First-principles data

1. orthorhombic CaMgAg (space group #62): r2SCAN meta-GGA ħω_p,a 4.7 eV, ω_p (E ∥ b) 5.2 eV, Drude plasma energy ħω_p in the c direction 4.3 eV
2. SrNb3S6 (space group P63/mcm): r2SCAN meta-GGA Nb 4d PDOS per atom integrated over occupied states 4.1, S 3p PDOS per atom integrated over occupied states 4.6, occupied S 3p band center relative to the Fermi level -3.56 eV
3. C11H11CuN3O8 (space group P-1): HSE06 hybrid DFT calculated min. direct gap 3.10 eV
4. monoclinic Sr2CdIrO6 (space group #12): r²SCAN shifted to the HSE06 gap n(589 nm) at 17° from the a axis 2.67, n(589 nm) at 58° from the b axis 2.81, n(589 nm) at 34° from the b axis 3.07
5. trigonal AlGeSe3 (space group #162): r2SCAN meta-GGA ion-clamped dielectric constant (r²SCAN) 7.19
6. CsCl-type rubidium bromide (space group #221), free carriers (electrons): HSE06+SOC Seebeck coefficient (1e+18 cm⁻³ doping, 900 K) -489 μV/K, Seebeck coefficient (1e+19 cm⁻³ doping, 900 K) -294 μV/K, Seebeck coefficient (1e+20 cm⁻³ doping, 900 K) -121 μV/K
7. MoAlSi (space group Fdd2), on the lattice of TaAlSi: DFT (PBEsol) total EPC strength λ 0.405, electron mean free path at 300 K 3.917 nm
8. orthorhombic Ca3GeS4 (space group #25): r2SCAN meta-GGA ΔE_f -1.9 eV atom⁻¹